DFT results

compound & space group & method & result \\
\hline
ZrMo$_{2}$N$_{4}$ & Pmmn & r2SCAN & volume of the conventional unit cell (28 atoms) 317.0 Å³ \\
Ag$_{2}$SiTe$_{3}$ & Cm & PBEsol & conventional cell volume 711.4 Å³; number of atoms in the cell 24; volume per atom 29.64 Å³ \\
HfSi & Cmmm & LDA & conventional cell volume 66.02 Å³; number of formula units Z 2; volume per atom 16.51 Å³ \\
Ba5Ag2F12 & C2/m & r2SCAN & cell volume (Z = 2) 756.2 Å³ \\
SrMg$_{2}$P$_{2}$ & P$\bar{3}$m1 & PBE & cell volume V 117.0 Å³; number of atoms in the cell 5; volume per atom 23.41 Å³ \\
ErNiSn & P$\bar{6}$2m & PBE & unit cell volume 177.8 Å³; number of atoms in the cell 9 \\
ZrSn$_{2}$Se$_{6}$ & R$\bar{3}$ & SCAN+rVV10 & cell volume (hexagonal axes) 719.2 Å³; number of atoms in the cell 27 \\
ZrCuSiAs-type LaZnAsO & P4/nmm & r2SCAN & unit-cell volume 152.3 Å³; number of formula units Z 2 \\
Lu$_{2}$TeS & P6$_{3}$/mmc & LDA & volume of the conventional unit cell 172.7 Å³; number of formula units Z 2 \\
RbAg$_{2}$H$_{2}$F & I4/mmm & TM & unit cell volume (12 atoms) 189.3 Å³ \\
ScPd$_{8}$Sn$_{2}$ & Immm & r2SCAN & unit cell volume 368.7 Å³; number of atoms in the cell 22 \\
Ti$_{2}$PdAl$_{8}$ & P4/mmm & vdW-DF3-opt2 & volume of the conventional unit cell 176.4 Å³; number of atoms in the cell 11 \\
Nb$_{2}$W & I4/mmm & r2SCAN & conventional cell volume (Z = 2) 103.3 Å³ \\
BeS & P6$_{3}$mc & r2SCAN & unit cell volume (Z = 20) 577.2 Å³; volume per atom 14.43 Å³ \\
rhombohedral perovskite BiAlO$_{3}$ & - & PBEsol & cell volume V (hexagonal axes, 30 atoms) 332.6 Å³ \\
Sc$_{2}$GeO$_{4}$ & Fd$\bar{3}$m & PBEsol & cell volume (56 atoms) 725.2 Å³; volume per atom 12.95 Å³ \\
InBN2 & P3m1 & r2SCAN & cell volume 42.23 Å³; number of formula units Z 1 \\
InAs & P6$_{3}$/mmc & PET-OMat-S (machine-learned potential) & volume of the conventional unit cell 96.47 Å³; number of atoms in the cell 4 \\
Mg$_{3}$VRh$_{4}$ & R$\bar{3}$m & SevenNet-0 (machine-learned potential) & cell volume (hexagonal axes, Z = 3) 355.7 Å³; volume per atom 14.82 Å³ \\
SrSm$_{3}$C & Pm$\bar{3}$m & r2SCAN & volume of the unit cell 148.4 Å³; number of atoms in the cell 5; volume per atom 29.67 Å³ \\
CaPdSn & P4/nmm & HSE06 & cell volume (6 atoms) 148.2 Å³ \\
CaGe₂Y & Amm2, orthorhombic & r2SCAN & unit cell volume 187.5 Å³; number of atoms in the cell 8 \\
Pd$_{6}$AuAg & P4/mmm & HISS+SOC & volume of the unit cell (Z = 1) 124.1 Å³ \\
wurtzite BeTe & - & GFN1-xTB (tight binding) & unit-cell volume 85.67 Å³; number of atoms in the cell 4 \\